1. V11MnCN5H2 [Cm]: r2SCAN E_f -0.86 eV per atom
2. Li2MgMn3O8 [P4332]: r2SCAN+U E_f -2.23 eV per atom
3. LaAu2 [I41/amd]: r2SCAN E_f -0.84 eV per atom
4. In2SeS [P3m1]: vdW-DF-cx E_f -0.37 eV per atom
5. SrLaMg2O3F3 [Pmc21]: HSE06 E_f -3.43 eV per atom
6. NpRh3 [Pm-3m]: r2SCAN E_f -0.56 eV per atom
7. HfNi9Sn2 [P4/mmm]: r2SCAN E_f -0.25 eV per atom
8. AuPd4NiSn2 [Amm2]: r2SCAN (remark: doubtful: it includes the strain energy of another functional's geometry) E_f -0.30 eV per atom
9. CaAm2(BO3)2 [C2/m]: r2SCAN E_f -2.93 eV per atom
10. TaTi2N3 [Amm2]: r2SCAN E_f -1.47 eV per atom
11. Sr2CuMnO3S [P4/nmm]: r2SCAN E_f -2.22 eV per atom
12. Hg7S3SeTe3 [R3m]: HSE06 E_f -0.23 eV per atom
13. Ca2ZrSiO6 [P4/mmm], 1 + 1 superlattice: r2SCAN E_f -3.16 eV per atom
14. Cu3InSb [P-6m2]: HSE06 E_f 0.06 eV per atom
15. Na4ScSbO6 [C2]: r2SCAN E_f -2.27 eV per atom
16. BaCuFeF7 [C2]: r2SCAN+U E_f -2.92 eV per atom
17. RbCO2N5 [Cc]: r2SCAN E_f -0.14 eV per atom
18. Mg3Cu2Sn [P4/mmm]: PBEsol E_f -0.09 eV per atom
19. delafossite copper gallium oxide: r2SCAN+rVV10 E_f -1.55 eV per atom
20. AgTaCl6 [R-3]: r2SCAN+rVV10 E_f -1.41 eV per atom
21. TaNbW8Mo2 [P-1]: BEEF-vdW E_f -0.07 eV per atom
22. Y3ZrN4 [Cmmm]: r2SCAN E_f -1.97 eV per atom
23. ErAu2 [I4/mmm]: revPBE+D3 E_f -0.87 eV per atom
24. iron digermanide [I4/mcm]: r2SCAN E_f 0.10 eV per atom